DFT results

According to r²SCAN, K2Zn3O4 [C2/c] (at 300 K) has a third- to second-order force ratio F3/F2 in percent at classical thermal displacements of 24, a percentage share of four-phonon interactions in the scattering of heat-conducting phonons of 9 and an off-diagonal contribution to lattice thermal conductivity in percent of 14.
According to r²SCAN, Fe2Pd8As [C2/m, #12] has a Fe–Pd nearest-neighbor distance of 2.47 Å, a Pd–As nearest-neighbor distance of 2.50 Å and a first-neighbor distance r(Pd–Pd) of 2.64 Å.
At the r2SCAN+rVV10 level, GdIn7TeSe19 [P2_1, #4] shows a theoretical electronic band gap of 1.28 eV.
According to r²SCAN, lawsonite (CaAl2Si2O7(OH)2·H2O) [Cmcm, #63] has an energy above the ground-state hull of 0.0 meV per atom, a cohesive energy per atom of 5.53 eV/atom and a D_calc of 3.09 g cm⁻³. When it is measured, the density is 3.09 g/cm³ (lawsonite).
According to r²SCAN, Mo2S3 [P2_1/m, #11] (+2.25% biaxial strain in the (001) plane, other dimensions held) has an average nearest-neighbour interatomic distance of 2.388 Å, a smallest first-neighbour distance of molybdenum of 2.327 Å and a largest Mo–ligand distance in the first coordination shell of 2.872 Å.
At the r2SCAN+U+rVV10 level, Tl3CoBr6 [Cmc21] shows a volume of 33.7 Å³/atom.
At the r2SCAN+U level, Ca2CoZrO6 [P2_1/c, #14] shows an rms atomic displacement of calcium per Cartesian direction at 0 K of 0.049 Å, an rms atomic displacement of cobalt per Cartesian direction at 0 K of 0.032 Å, an rms atomic displacement of zirconium per Cartesian direction at 0 K of 0.032 Å and an rms atomic displacement of oxygen per Cartesian direction at 0 K of 0.056 Å.
According to r2SCAN+rVV10, a-Si0.56B0.32Mg0.12O1.72 (remark: a learned potential made the glass) has a material density of 2.282 g cm⁻³, a tensile modulus of 52.208 GPa, a mean cationic coordination number ⟨CN⟩ of 3.764, a mean bond length ⟨d⟩ of 1.613 Å and a formation energy E_f of -2.808 eV/atom.
At the r2SCAN+U level, CoFeTa4O12 [Cmmm, #65] shows an average electron effective mass of 2.00 m0.
At the r²SCAN level, WPt12In3 [P4/mmm] shows a W 5d projected DOS at the Fermi level (states/eV per W atom) of 1.16, a Pt 5d projected DOS at the Fermi level (states/eV per Pt atom) of 0.51, an In 5s projected DOS at the Fermi level (states/eV per In atom) of 0.047 and an In 5p projected DOS at the Fermi level (states/eV per In atom) of 0.091.
At the r2SCAN+rVV10 level, C11H18Cl2N4OPdS [P-1] shows a Vzz(O) of 16.6 ×10²¹ V/m², an asymmetry parameter η of the O EFG tensor of 0.22, an unsigned quadrupole coupling constant (QCC) of O of 10.2 MHz, a highest pure quadrupole resonance frequency of oxygen of 3.04 MHz, a Vzz(S) of -19.5 ×10²¹ V/m² and an asymmetry parameter η of the S EFG tensor of 0.31.
According to r²SCAN, NiGeP [Pmn21] has a Ni 3d projected DOS at the Fermi level (states/eV per Ni atom) of 0.16, a Ge 4s projected DOS at the Fermi level (states/eV per Ge atom) of 0.017, a Ge 4p projected DOS at the Fermi level (states/eV per Ge atom) of 0.11 and a P 3p projected DOS at the Fermi level (states/eV per P atom) of 0.14.